Calculated properties

We ran DFT (r2SCAN) on BaW₂TeO₉ (P2₁) and found that its hydrostatic pressure coefficient of the energy gap is -32.9 meV/GPa, its calculated bandgap volume deformation potential αV is 2.03 eV, its calculated V(∂Eg^dir/∂V) is 0.27 eV and its bulk modulus B is 61.8 GPa.

When FeIn₃Ti₂O₁₀ (P2₁) is calculated with r²SCAN+U, the hydrostatic pressure coefficient of the energy gap is 15.7 meV/GPa, the calculated bandgap volume deformation potential αV is -2.98 eV, the calculated V(∂Eg^dir/∂V) is -2.93 eV, the d ln M/d ln V is 0.03 and the bulk modulus B is 190 GPa.